Simulation summary

At the r2SCAN+rVV10 level, P63mc PbI2(0001) [4H polytype] on F-43m CdTe(111)B shows an interfacial work of separation of 0.267 J/m2, a shortest film–substrate distance of 3.41 angstrom and an interface dipole potential of -0.461 eV.
According to r2SCAN+rVV10, Fm-3m Pt(100) on P-3m1 Pr2O2S(01-11) (remark: this method failed a lab check: work of separation) has an interfacial work of separation of 1.74 J/m2.
According to r2SCAN+rVV10, Pm-3m YbIn(110) on R-3c LaAlO3(11-20) (remark: this method failed a lab check: work of separation) has an interfacial work of separation of 1.98 J/m2.
At the r2SCAN+rVV10 level, the ZrSiO$_{4}$(100) (zircon type)–Pt(001) interface (remark: this method failed a lab check: a work of adhesion's change between two substrates) shows an interfacial work of separation of 1.13 J/m2, a W$_{ad}$ (capped at 2γ_metal) of 1.13 J/m2 and a wetting angle of 123 deg.
According to r2SCAN+rVV10, the NbB(111) (CrB type)–CuPd(110) interface has an interfacial work of separation of 3.97 J/m2, a W$_{ad}$ (capped at 2γ_metal) of 3.90 J/m2, a wetting angle of 0 deg and an equilibrium interface separation d$_{eq}$ of 1.80 angstrom.
At the r2SCAN+rVV10 level, Im-3m Cr(100) on P63mc MoN(10-10) shows an interfacial work of separation of 4.20 J/m2 and a shortest film–substrate distance of 1.84 angstrom.
At the r2SCAN+rVV10 level, the In$_{2}$O$_{3}$(0001) (corundum structure)–Rh(001) interface (remark: this method failed a lab check: a work of adhesion's change between two substrates) shows an interfacial work of separation of 1.59 J/m2, a W$_{ad}$ (capped at 2γ_metal) of 1.59 J/m2 and a wetting angle of 119 deg.
According to r2SCAN+rVV10, a hexagonal ZnS(10-10) [4H polytype]/rhombohedral TlBiS$_{2}$(01-12) junction has an interfacial work of separation of 0.576 J/m2, a shortest film–substrate distance of 2.31 angstrom and an interface dipole potential of 0.493 eV.
At the r2SCAN+rVV10 level, Pmmn Cu3Al(001) on Pm-3m ScAl3(111) shows an interfacial work of separation of 2.77 J/m2, a shortest film–substrate distance of 2.44 angstrom and a contact potential difference V$_{CPD}$ of 0.439 eV.
At the r2SCAN+rVV10 level, Pm-3m LaZn(110) on Pnma Sr3SiO(100) (remark: this method failed a lab check: work of separation) shows an interfacial work of separation of 1.02 J/m2.
According to r2SCAN+rVV10, a cubic RuSi(110)/monoclinic MgV$_{2}$O$_{6}$(001) junction has an interfacial work of separation of 1.24 J/m2, a shortest film–substrate distance of 1.63 angstrom and an interface dipole potential of 0.61 eV.
According to r2SCAN+rVV10, the O-terminated PdCoO$_{2}$(0001) (delafossite type)–Pd(001) interface has an interfacial work of separation of 2.48 J/m2, a W$_{ad}$ (capped at 2γ_metal) of 2.48 J/m2, a wetting angle of 80 deg and an equilibrium interface separation d$_{eq}$ of 1.99 angstrom.
According to r2SCAN+rVV10, a cubic GaP(110)/tetragonal NiF$_{2}$(110) junction, fit 2 has an interfacial work of separation of 0.419 J/m2, a shortest film–substrate distance of 2.06 angstrom and an interface dipole potential of -0.580 eV.
According to r2SCAN+rVV10, a trigonal La$_{2}$O$_{2}$S(01-11)/monoclinic ZnAs$_{2}$(100) junction has an interfacial work of separation of 0.57 J/m2, a shortest film–substrate distance of 2.03 angstrom and an interface dipole potential of -1.09 eV.
According to r2SCAN+rVV10, Cmcm NiB(111) on Pnma TiSi(001), fit 2 has an interfacial work of separation of 2.91 J/m2, a shortest film–substrate distance of 2.03 angstrom and a contact potential difference V$_{CPD}$ of 1.41 eV.
According to r2SCAN+rVV10, a monoclinic Pt$_{5}$Se$_{4}$(001)/cubic InSb(110) junction (remark: this method failed a lab check: work of separation) has an interfacial work of separation of 0.83 J/m2.